First-principles data

hexagonal Zr2PtAl3 [P63/mmc] / DFT (r2SCAN) / unit-cell volume: 206.3 Å³ / number of formula units Z: 2 / volume per atom: 17.19 Å³
cubic NaCdIrH6 [F-43m] / SCAN / unit-cell volume: 329.4 Å³ / number of atoms in the cell: 36
orthorhombic Cs2AgBi [Cmcm] / DFT (PBE) / unit-cell volume: 738.3 Å³ / number of formula units Z: 4
orthorhombic LiPbCuO4 [Imma] / DFT (r2SCAN) / unit-cell volume: 350.3 Å³ / number of formula units Z: 4
Zr3CdO [Pm-3m] / DFT (r2SCAN) / unit-cell volume: 90.20 Å³ / number of atoms in the cell: 5
hexagonal SrTe (strontium telluride) [P63/mmc] / DFT (PBE) / unit-cell volume (Z = 4): 305.5 Å³ / volume per atom: 38.19 Å³
rhombohedral ZnGa9As9S [R3m] / r²SCAN+rVV10 / unit-cell volume (hexagonal axes, Z = 3): 1334 Å³
L10 NiPt [P4/mmm] / WC / unit-cell volume: 25.85 Å³ / number of formula units Z: 1 / volume per atom: 12.93 Å³